Simulation summary

| Formula | Space group | Theory | Calculated smallest valence-to-conduction band separation at the same k-point [eV] |
|---|---|---|---|
| CsRbTe | Pnma | HSE06 | 2.66 |